{"compound": "Ge2Mg2SeTe3", "space_group": "P4/mmm", "method": "PET-OMat-S (machine-learned potential)", "conventional cell volume [Å³]": 205.6, "number of atoms in the cell": 8}
{"compound": "KAl2GeAs", "space_group": "P6_3mc", "method": "r²SCAN+rVV10", "unit-cell volume (Z = 2) [Å³]": 241.0}
{"compound": "xenotime-type scandium arsenate", "method": "r²SCAN+rVV10", "conventional cell volume (24 atoms) [Å³]": 274.6}
{"compound": "La3NiIn3Ge2", "space_group": "P-62m", "method": "r²SCAN", "volume of the conventional unit cell (Z = 1) [Å³]": 219.4}
{"compound": "Hg8SeS3Te4", "space_group": "C2", "method": "MACE-MPA-0 (machine-learned potential)", "unit-cell volume (32 atoms) [Å³]": 1039}
{"compound": "C26H22N6", "space_group": "P-1", "method": "r²SCAN+rVV10", "volume of the conventional unit cell [Å³]": 482.2, "number of formula units Z": 1}
{"compound": "2H-silver gallium oxide", "method": "GGA-PBEsol", "conventional cell volume (8 atoms) [Å³]": 95.54}
{"compound": "La3SnN", "space_group": "P6_3/mmc", "method": "r²SCAN", "unit cell volume (Z = 6) [Å³]": 804.9}
{"compound": "AlMo3", "space_group": "Fm-3m", "method": "r²SCAN", "unit-cell volume (Z = 4) [Å³]": 245.4, "volume per atom [Å³]": 15.34}
{"compound": "Ba4Ga3Si", "space_group": "Pmm2", "method": "r²SCAN", "cell volume (Z = 1) [Å³]": 278.7}
{"compound": "Pd2Co2Ni2SiGe2", "space_group": "Pm", "method": "r²SCAN", "unit cell volume (9 atoms) [Å³]": 115.1}
{"compound": "Be3Zn3S4Se2", "space_group": "Cm", "method": "GGA-PBE", "unit cell volume [Å³]": 438.3, "number of formula units Z": 2, "volume per atom [Å³]": 18.26}
{"compound": "RbTa(BO3)2", "space_group": "R-3c", "method": "r²SCAN", "unit cell volume (hexagonal axes, 60 atoms) [Å³]": 790.2}
{"compound": "SnSi3", "space_group": "P3m1", "method": "rSCAN", "unit cell volume [Å³]": 94.06, "number of formula units Z": 1}
{"compound": "Ga2TeSe", "space_group": "R3m", "method": "MACE-MPA-0+D3(BJ) (machine-learned potential)", "cell volume (hexagonal axes) [Å³]": 323.5, "number of formula units Z": 3}
{"compound": "C3H5N3O8", "space_group": "Cmc2_1", "method": "rVV10", "cell volume V (Z = 4) [Å³]": 761.7, "volume per atom [Å³]": 10.02}
{"compound": "Fe3Co", "space_group": "R-3m", "method": "r²SCAN", "unit cell volume (hexagonal axes, Z = 3) [Å³]": 137.6}
{"compound": "zabuyelite (Li2CO3)", "space_group": "C2/c", "method": "vdW-DF2", "unit-cell volume (24 atoms) [Å³]": 241.7}
{"compound": "BiInSe3", "space_group": "R3m", "method": "r²SCAN+D3(BJ)", "cell volume (hexagonal axes) [Å³]": 407.6, "number of formula units Z": 3}
{"compound": "WAs2 (tungsten diarsenide)", "space_group": "C2/m", "method": "PET-OMat-S (machine-learned potential)", "unit cell volume (Z = 4) [Å³]": 208.4}
{"compound": "Cu5InO4", "space_group": "P2/c", "method": "r²SCAN", "cell volume V [Å³]": 1014, "number of atoms in the cell": 80}
{"compound": "Rb2Pu2Br7", "space_group": "Cmmm", "method": "r²SCAN+U", "unit cell volume (Z = 2) [Å³]": 833.1}
{"compound": "HfZrSi2O8", "space_group": "Pmmm", "method": "GGA-PBE", "conventional cell volume [Å³]": 129.0, "number of formula units Z": 1}
{"compound": "Zn19Zr19NbN40", "space_group": "Cm", "method": "r²SCAN", "cell volume [Å³]": 1954, "number of formula units Z": 2}
{"compound": "AlPSe2S2", "space_group": "P222", "method": "r²SCAN+rVV10", "unit cell volume [Å³]": 324.6, "number of atoms in the cell": 12, "volume per atom [Å³]": 27.05}
{"compound": "Fe3TaSe5", "space_group": "P-1", "method": "r²SCAN+rVV10", "unit cell volume [Å³]": 1544, "number of formula units Z": 8}
{"compound": "ordered AlSb0.5As0.5", "space_group": "P4/mmm", "method": "PET-OMat-S (machine-learned potential)", "volume of the conventional unit cell (4 atoms) [Å³]": 85.46}
{"compound": "delta-Ni2Al3", "method": "GGA-PBEsol", "unit cell volume (Z = 1) [Å³]": 67.42}
{"compound": "V2TaSn", "space_group": "Cmcm", "method": "r²SCAN", "cell volume V (16 atoms) [Å³]": 259.4}
{"compound": "ScZrPt2Sn2", "space_group": "R3m", "method": "r²SCAN", "cell volume V (hexagonal axes, Z = 3) [Å³]": 390.1, "volume per atom [Å³]": 21.67}
{"compound": "BiGa2N3", "space_group": "P3m1", "method": "r²SCAN", "cell volume (Z = 2) [Å³]": 167.5}
{"compound": "Zr7RhInAl", "space_group": "P4mm", "method": "r²SCAN", "cell volume [Å³]": 213.2, "number of atoms in the cell": 10}